Task: estimate the r²SCAN result for monoclinic Zr<sub>3</sub>HfSc in Cm.
Answer: cell volume V 232.2 Å³, number of atoms in the cell 10 and volume per atom 23.22 Å³

Task: estimate the r²SCAN result for hexagonal Pd<sub>12</sub>Sr<sub>2</sub>Si<sub>7</sub> in P-6.
Answer: cell volume V (Z = 1) 336.6 Å³

Q: What does r2SCAN+rVV10 give for CuTe in P42/mnm?
A: The conventional cell volume (8 atoms) is 188.6 Å³ and the volume per atom is 23.57 Å³.

Task: estimate the r²SCAN result for orthorhombic LiSi<sub>8</sub> in Amm2.
Answer: volume of the conventional unit cell (Z = 2) 331.6 Å³